Simulation summary

barium silver gallium selenide (Ba2AgGaSe5) (Cmc21) was studied in r²SCAN+rVV10, where its V_zz at the Ag nucleus equals 9.71 ×10²¹ V/m², its asymmetry parameter of the electric field gradient at Ag equals 0.17, its V_zz at the Ga nucleus equals -5.89 ×10²¹ V/m², its asymmetry parameter of the electric field gradient at Ga equals 0.15, its absolute value of the nuclear quadrupole coupling constant of gallium equals 24.4 MHz and its highest-frequency Ga NQR line equals 12.2 MHz.
Sc2ZrFeCu2Al3 (Amm2) was studied in r2SCAN, where its V_zz at the Sc nucleus equals -2.50 ×10²¹ V/m², its asymmetry parameter of the electric field gradient at Sc equals 0.16, its absolute value of the nuclear quadrupole coupling constant of scandium equals 13.3 MHz, its highest-frequency Sc NQR line equals 2.85 MHz, its V_zz at the Zr nucleus equals -2.13 ×10²¹ V/m² and its asymmetry parameter of the electric field gradient at Zr equals 0.84.
magnesium rhodium germanide (MgRhGe2) (Cmcm) was studied in r2SCAN, where its V_zz at the Mg nucleus equals -2.36 ×10²¹ V/m², its asymmetry parameter of the electric field gradient at Mg equals 0.92, its absolute value of the nuclear quadrupole coupling constant of magnesium equals 11.3 MHz, its highest-frequency Mg NQR line equals 3.04 MHz, its V_zz at the Rh nucleus equals -2.37 ×10²¹ V/m² and its asymmetry parameter of the electric field gradient at Rh equals 0.07.
Within r²SCAN+U, zinc nickel iron fluoride (ZnNiFeF6) (P42nm) is found to have a V_zz at the Zn nucleus of 2.47 ×10²¹ V/m², an asymmetry parameter of the electric field gradient at Zn of 0.48, an absolute value of the nuclear quadrupole coupling constant of zinc of 7.28 MHz, a highest-frequency Zn NQR line of 2.10 MHz, a V_zz at the Ni nucleus of -2.16 ×10²¹ V/m² and an asymmetry parameter of the electric field gradient at Ni of 0.06.
Within r²SCAN+rVV10, Hg3PaSe2F6 (C2/m) is found to have a V_zz at the Se nucleus of -21.2 ×10²¹ V/m² and an asymmetry parameter of the electric field gradient at Se of 0.55.
ordered TlIn0.5Ga0.5Te2 (I-42m) was studied in r²SCAN+rVV10, where its V_zz at the Ga nucleus equals -0.141 ×10²¹ V/m², its asymmetry parameter of the electric field gradient at Ga equals 0.00, its absolute value of the nuclear quadrupole coupling constant of gallium equals 0.583 MHz, its highest-frequency Ga NQR line equals 0.292 MHz, its V_zz at the Te nucleus equals -27.9 ×10²¹ V/m² and its asymmetry parameter of the electric field gradient at Te equals 0.59.
NbCo4Ga3 (R-3m) was studied in r2SCAN, where its V_zz at the Nb nucleus equals 0.33 ×10²¹ V/m², its asymmetry parameter of the electric field gradient at Nb equals 0.00, its absolute value of the nuclear quadrupole coupling constant of niobium equals 2.58 MHz and its highest-frequency Nb NQR line equals 0.430 MHz.
Sr2Ir2Al3 intermetallic (C2/m) was studied in r2SCAN, where its V_zz at the Sr nucleus equals -10.9 ×10²¹ V/m², its asymmetry parameter of the electric field gradient at Sr equals 0.41, its absolute value of the nuclear quadrupole coupling constant of strontium equals 80.4 MHz and its highest-frequency Sr NQR line equals 13.2 MHz.
Cu2CdGeTe3Se (Cm) was studied in r²SCAN+rVV10, where its V_zz at the Ge nucleus equals 1.57 ×10²¹ V/m², its asymmetry parameter of the electric field gradient at Ge equals 0.18, its absolute value of the nuclear quadrupole coupling constant of germanium equals 7.46 MHz, its highest-frequency Ge NQR line equals 1.24 MHz, its V_zz at the Se nucleus equals 25.7 ×10²¹ V/m² and its asymmetry parameter of the electric field gradient at Se equals 0.19.
K2Zn(SO4)2 (P21/c) was studied in r2SCAN, where its V_zz at the Zn nucleus equals 1.97 ×10²¹ V/m², its asymmetry parameter of the electric field gradient at Zn equals 0.55, its absolute value of the nuclear quadrupole coupling constant of zinc equals 5.81 MHz and its highest-frequency Zn NQR line equals 1.66 MHz.
sodium lithium tungsten oxide (Na3LiWO5) (P-1) was studied in r2SCAN, where its V_zz at the Li nucleus equals 0.088 ×10²¹ V/m², its asymmetry parameter of the electric field gradient at Li equals 0.68, its absolute value of the nuclear quadrupole coupling constant of lithium equals 0.085 MHz, its highest-frequency Li NQR line equals 0.046 MHz, its V_zz at the W nucleus equals -23.6 ×10²¹ V/m² and its asymmetry parameter of the electric field gradient at W equals 0.77.
silver iron bromide (AgFeBr4) (P-42c) was studied in r²SCAN+U+rVV10, where its V_zz at the Ag nucleus equals -0.72 ×10²¹ V/m², its asymmetry parameter of the electric field gradient at Ag equals 0.00, its V_zz at the Fe nucleus equals -2.42 ×10²¹ V/m², its asymmetry parameter of the electric field gradient at Fe equals 0.06, its V_zz at the Br nucleus equals 18.9 ×10²¹ V/m² and its asymmetry parameter of the electric field gradient at Br equals 0.94.